Within r2SCAN, Al2NiSc (Cmcm) is found to have an energy of formation of -0.70 eV/atom.
Within r2SCAN+rVV10, hexagonal molybdenum ditelluride (0001) deposited on tetragonal hafnium oxide (101) is found to have a work of separation of 0.525 J/m², a shortest distance across of 3.25 Å and an interface dipole of -0.590 eV.
Within r2SCAN, ZnHo (Pm-3m) is found to have a phonon energy below which half of the resistivity at 77 K lies of 11 meV.
Co2Y3 (Pnnm) was studied in r2SCAN, where its plasma frequency equals 1.08 eV, its rms Fermi velocity equals 1.26 ×10⁵ m/s, its resistivity times mean free path equals 60.3 ×10⁻¹⁶ Ω m², its lowest plasma frequency equals 0.99 eV, its highest plasma frequency equals 1.14 eV and its resistivity times mean free path along best axis equals 56.8 ×10⁻¹⁶ Ω m².
ZnRh5Zr6 (Immm) was studied in r2SCAN, where its states at the Fermi level equals 0.66 per eV per atom.
Within r2SCAN+rVV10, neodymium hexaboride (111) deposited on barium zincate (0001) is found to have a shortest distance across of 1.48 Å and an interface dipole of 1.81 eV.
a bilayer with zirconium triselenide on top of gallium(II) sulfide was studied in r2SCAN+rVV10 with HSE06 band edges, where its electron barrier from the lower sheet into the upper equals -1.033 eV.
UInTl2S4 (P2/m) was studied in r2SCAN+rVV10, where its site moments (In) equals 0.03 μB and its site moments (U) equals 2.35 μB.
Within r2SCAN, Al2FeSc8 (C2/m) is found to have a net moment of 0.03 μB/atom.
Within r2SCAN, TlPt4Ca (F-43m) is found to have a field gradient Vzz (Ca) of 0.00 ×10²¹ V/m² and a field gradient Vzz (Tl) of 0.00 ×10²¹ V/m².
Within r2SCAN, TlCo2Lu (Pmma) is found to have a density of 11.58 g/cm³, an energy above competing phases of 36 meV/atom, a cohesive energy of 4.09 eV/atom and a states at Fermi level of 0.49 per eV per atom.
Within r2SCAN+D3(BJ), TiHf2S2Se4 (C2/m) is found to have a mean distance from Hf to its 6 nearest neighbours of 2.594 Å.
Within PBEsol, ordered Mg0.75Zn0.25Cl2 (C2) is found to have a bulk modulus of 4 GPa.
Within r2SCAN+rVV10, KIBr (C2/m) is found to have a hole mass (along b) of 0.73 m_e and a hole mass (at 13° from a) of 17 m_e.
Ru2Rb3Cl9 (P63/mmc) (at 300 K) was studied in r2SCAN+rVV10, where its frequency below which heat is carried in 100 nm grains (50%) equals 32 cm-1 and its frequency below which heat is carried in 100 nm grains (90%) equals 73 cm-1.
WNiP2 (P63/mmc) was studied in r2SCAN, where its density of states within about 0.2 eV of the Fermi level equals 0.237 states/eV per atom, its shear modulus (Hill average) equals 122.7 GPa, its Young's modulus (Hill average) equals 306.7 GPa, its elastic constant C11 equals 335.8 GPa, its elastic constant C12 equals 130.7 GPa and its elastic constant C13 equals 133.4 GPa.
Within r2SCAN, PtCoNb2 (P4/mmm) is found to have a field gradient Vzz (Nb) of 2.24 ×10²¹ V/m², a quadrupole coupling size (Nb) of 17.4 MHz, a highest NQR line (Nb) of 2.83 MHz and a field gradient's asymmetry (Co) of 0.00.
RbSbAs2O8 (P-3) was studied in r2SCAN shifted to the HSE06 gap, where its onset of direct absorption at 1 per μm equals 4.93 eV, its theoretical onset above band gap equals 0.51 eV, its onset of direct absorption at 10 per μm equals 5.57 eV, its direct absorption at 589 nm equals 0.00 per μm and its efficiency of an ideal solar cell 0.5 μm thick by direct absorption equals 0.0 %.
Fe6LuGe6 (P6/mmm) was studied in r2SCAN, where its shear modulus equals 84.7 GPa, its Young's modulus equals 209 GPa, its Poisson ratio equals 0.23, its density equals 8.59 g/cm³, its hydrostatic bulk modulus equals 131 GPa and its universal anisotropy index equals 0.31.
The (001) surface of NdCoGe3 (I4mm) (ending in Nd over Ge) was studied in r2SCAN, where its work function equals 2.95 eV.
AlGaZn2Ba (I4mm) was studied in r2SCAN, where its mean Bader basin volume (Ba) equals 26.3 Å³, its mean Bader basin volume (Zn) equals 21.1 Å³, its mean Bader basin volume (Ga) equals 24.3 Å³ and its mean Bader basin volume (Al) equals 18.7 Å³.
The neutral point defect Pt_Zn in Zn3NiPt2La3 (P-62m) (27-atom cell) was studied in r2SCAN, where its density of states within about 0.4 eV of the Fermi level equals 0.615 states/eV per atom.
Nb on AlAs(110) was studied in r2SCAN with HSE06 band edges (remark: this method failed a lab check: a barrier's change between two contacts on one III–V crystal; this method failed a lab check: a barrier's change between two nitrides or other such compounds on Si or Ge), where its electron barrier equals 0.58 eV and its hole barrier equals 1.41 eV.
Pt2Rh2Ni5 (C2/m) was studied in r2SCAN, where its site moments (Rh) equals 0.91 μB and its site moments (Pt) equals 0.40 μB.
AlInLi2F6 (Imm2) was studied in r2SCAN, where its energy above hull equals 57 meV/atom, its cohesive energy equals 4.59 eV/atom and its density equals 3.49 g/cm³.
RuYBN (P4/nmm) was studied in r2SCAN, where its quadrupole coupling size (N) equals 0.329 MHz and its highest NQR line (N) equals 0.247 MHz.
Zr6FeCl14 (Cmce) was studied in r2SCAN+rVV10 shifted to the HSE06 gap, where its refractive index at 589 nm (along a) equals 2.59, its refractive index at 589 nm (along b) equals 2.52 and its refractive index at 589 nm (along c) equals 2.57.
Within HSE06, Au3Ba2P3 (Immm) is found to have a volume of 22.8 Å³/atom.
Within r2SCAN, the point defect Mo_La in amorphous O60La40 (mean over sites, Fermi level at the valence band's top, against bcc Mo and double hcp La) (remark: the same calculation in HSE06 failed its lab check; a learned potential made the glass) is found to have a formation energy (charge +3) of -1.41 eV, a formation energy (charge +2) of 0.41 eV, a formation energy (charge +1) of 2.65 eV, a formation energy (charge 0) of 5.31 eV and a formation energy (charge -1) of 8.47 eV.
Within HISS, a (010) slab of Hg3STe2 (Cmc21) (3.8 Å film) is found to have a surface ionization energy of 5.83 eV.
Within DD-RSH-CAM, S on In's site in In2S3 (R-3c) is found to have a transition level above valence band (+1/0) of 1.45 eV, a transition level below conduction band (+1/0) of 0.12 eV, a transition level above valence band (0/-1) of 1.46 eV and a transition level below conduction band (0/-1) of 0.11 eV.
Within r2SCAN+D3(BJ)-ATM, WSc6O12 (R-3) (remark: doubtful: it includes the strain energy of another functional's geometry) is found to have an energy of formation of -3.61 eV/atom. Experimentally, WSc6O12 (R-3) has a formation enthalpy of -6577.2 kJ/mol.